We ran DFT-PBEsol on InZnAgMn in P4mm, no. 99 (remark: doubtful: it relaxed to a cell whose proportions differ from the given one's by over 8%) and found that its elastic constant C12 is 56.30 GPa, its elastic constant C13 is 82.21 GPa, its elastic constant C33 is 119.1 GPa, its elastic constant C44 is 48.07 GPa, its max. atomic spin moment ms is 2.923 Bohr magnetons and its Poisson's ratio (Voigt–Reuss–Hill average) is 0.329.